{"compound": "Sb_Si substitutional impurity at the WSi2(110)∥Si(001) interface", "system": "impurity sheet density 0.56×10¹⁴ cm⁻²", "method": "r²SCAN", "remark": "a nearly equal site gives another shift; the reference site may not be converged; an idealized interface; this method failed its lab check", "interfacial segregation energy (Si bulk reference) [eV]": -0.78, "impurity segregation energy (interface minus bulk WSi2) [eV]": -2.45}
{"compound": "B-for-Al or B-for-In substitution at the heterointerface of In0.5Al0.5As on (001)-oriented InP", "system": "impurity sheet density 1.43×10¹⁴ cm⁻²", "method": "HSE06", "impurity segregation energy (interface minus bulk InP) [eV]": -0.09, "impurity segregation energy (interface minus bulk In0.5Al0.5As) [eV]": -0.18, "site-energy difference ΔE (In0.5Al0.5As interior − InP interior) [eV]": 0.08, "change in the band offsets of In0.5Al0.5As relative to InP [eV]": 0.00}
{"compound": "Ga in place of Si at the interface of TiSi(010) on Si(110)", "system": "0.8×10¹⁴ per cm²", "method": "r²SCAN", "remark": "the contact is strongly strained; the reference site may not be converged; an idealized interface; this method failed its lab check", "interfacial segregation energy (Si bulk reference) [eV]": -1.17, "impurity segregation energy (interface minus bulk TiSi) [eV]": -1.10}
{"compound": "In_Si substitutional impurity at the Sc3Si5(11-20)∥Si(001) interface", "system": "impurity sheet density 1.12×10¹⁴ cm⁻²", "method": "r²SCAN", "remark": "the reference site may not be converged; an idealized interface; this method failed its lab check", "interfacial segregation energy (Si bulk reference) [eV]": -0.98, "impurity segregation energy (interface minus bulk Sc3Si5) [eV]": 0.13, "partitioning energy (bulk Sc3Si5 minus bulk Si) [eV]": -1.11}
{"compound": "Co in place of Ni at the interface of NiSi2(001) on Si(001)", "system": "1.69×10¹⁴ per cm²", "method": "r²SCAN", "remark": "an idealized interface; this method failed its lab check", "impurity segregation energy (interface minus bulk NiSi2) [eV]": 0.17, "change in the conduction-band Schottky barrier with dopant segregation (doped − undoped) [eV]": 0.02}
{"compound": "V substituting for Si at the SiO2/4H-SiC(0001) interface", "system": "impurity sheet density 1.74×10¹⁴ cm⁻²", "method": "r²SCAN", "remark": "an idealized interface; this method failed its lab check", "segregation energy E_seg referenced to 4H-SiC bulk (negative = favors interface) [eV]": -0.78, "electron potential energy step due to the dopant, SiO2 side minus SiC side [eV]": -0.17}
{"compound": "Te in place of Ge or Si at the interface of Si0.5Ge0.5 on Si(111)", "system": "1.95×10¹⁴ per cm²", "method": "r²SCAN", "remark": "the alloy is an ordered stand-in", "interfacial segregation energy (Si bulk reference) [eV]": -0.04, "impurity segregation energy (interface minus bulk Si0.5Ge0.5) [eV]": -0.13, "partitioning energy (bulk Si0.5Ge0.5 minus bulk Si) [eV]": 0.08}